Computed values

Q: What does r²SCAN+U give for a random alloy of Ca0.75La0.25VO3 in Pnma?
A: The enthalpy of formation is -3.0 eV per atom.

Q: What does GAM give for Ni4AgGa in Cmmm?
A: The enthalpy of formation is -0.1 eV per atom.

Task: estimate the DFT-PBEsol result for Nb5VSn2 in P-4m2.
Answer: enthalpy of formation -0.2 eV per atom

Task: estimate the r²SCAN+U result for Sr2Cu(PO4)2 in No. 12.
Answer: enthalpy of formation -2.8 eV per atom

Q: What does rev-vdW-DF2 give for MgH2CdO2Cl2 in P3m1?
A: The enthalpy of formation is -1.6 eV per atom.

Task: estimate the DFT-PBEsol result for InGa3SbAs3 in Pm.
Answer: enthalpy of formation -0.2 eV per atom

Task: estimate the hybrid DFT (HSE06) result for KMgAlAs2 in P21/c.
Answer: enthalpy of formation -0.7 eV per atom

Task: estimate the r²SCAN+rVV10 result for PbPtO2 in Pccm.
Answer: enthalpy of formation -0.9 eV per atom

Task: estimate the r²SCAN-L result for CaGaN in P4/mmm.
Answer: enthalpy of formation -0.6 eV per atom

Q: What does DFT (r2SCAN) give for LaPt4In6 intermetallic in No. 121?
A: The enthalpy of formation is -0.7 eV per atom.

Q: What does r²SCAN+rVV10 give for the manganese ruthenium telluride Mn2RuTe6 in No. 162?
A: The enthalpy of formation is -0.3 eV per atom.

Q: What does DFT (r2SCAN) give for Mn3Ni5 in Cmmm?
A: The enthalpy of formation is -0.2 eV per atom.

Task: estimate the PET-OMat-S (machine-learned potential) result for Rh3NiGa2 in P-3m1.
Answer: enthalpy of formation -0.5 eV per atom

Task: estimate the DFT (r2SCAN) result for the indium gallium arsenide InGa3As4 in No. 215.
Answer: enthalpy of formation -0.4 eV per atom

Q: What does r²SCAN+U+rVV10 give for TlCuNpBr6 in P-31c?
A: The enthalpy of formation is -1.2 eV per atom.

Task: estimate the DFT (r2SCAN) result for SrCaAgAu intermetallic in No. 216.
Answer: enthalpy of formation -0.5 eV per atom

Q: What does hybrid DFT (HSE06) give for BaSrCrNbO6 in F-43m (spins ferromagnetic) (remark: doubtful: it includes the strain energy of another functional's geometry)?
A: The enthalpy of formation is -2.9 eV per atom.

Task: estimate the r²SCAN+rVV10 result for C12H16Br2CuN2O3 in No. 2.
Answer: enthalpy of formation -0.3 eV per atom

Task: estimate the DFT (r2SCAN) result for Mg3Bi2 (magnesium bismuthide) in No. 137.
Answer: enthalpy of formation -0.3 eV per atom
When Mg3Bi2 (La2O3 type (D5_2), P-3m1) is measured, the formation enthalpy is -155 kJ/mol (298 K).

Q: What does DFT (r2SCAN) give for Ti3Co2In3 intermetallic in No. 189?
A: The enthalpy of formation is -0.3 eV per atom.

Task: estimate the DFT (r2SCAN) result for YCu4Ga intermetallic in No. 65.
Answer: enthalpy of formation -0.3 eV per atom

Q: What does DFT (r2SCAN) give for La8CoRuPd2 intermetallic in No. 10?
A: The enthalpy of formation is -0.3 eV per atom.

Task: estimate the DFT (r2SCAN) result for Co2Ga4O9 in C2/m.
Answer: enthalpy of formation -1.8 eV per atom

Task: estimate the DFT-PBEsol result for the strontium cobalt oxide Sr2Co2O5 in No. 46.
Answer: enthalpy of formation -1.9 eV per atom

Task: estimate the r²SCAN+U result for BaMn(PO4)ClF in P21/c.
Answer: enthalpy of formation -2.8 eV per atom

Task: estimate the DFT (r2SCAN) result for HfPd6Ag intermetallic in No. 123.
Answer: enthalpy of formation -0.5 eV per atom

Q: What does DFT (r2SCAN) give for the gold cadmium antimonide AuCdSb in No. 216?
A: The enthalpy of formation is -0.1 eV per atom.

Task: estimate the DFT (r2SCAN) result for ScRuSi in P-62m.
Answer: enthalpy of formation -1.0 eV per atom

Task: estimate the DFT (r2SCAN) result for CsHgRhF6 in P312.
Answer: enthalpy of formation -2.1 eV per atom

Q: What does r²SCAN+rVV10 give for Cu2SiTe3 in No. 44?
A: The enthalpy of formation is -0.1 eV per atom.

Q: What does DFT (r2SCAN) give for Ca2Pt2Cu intermetallic in No. 71?
A: The enthalpy of formation is -0.8 eV per atom.

Q: What does DFT (r2SCAN) give for MgZn2-type HfAl2?
A: The enthalpy of formation is -0.5 eV per atom.